Calculated properties

- tetragonal TiW₇ in P4/mmm: r²SCAN smallest commensurate supercell area on AlN(0001) with strain ≤ 2% 134 Å², ε_misfit on AlN(0001) (best simple lattice match) 14.9 %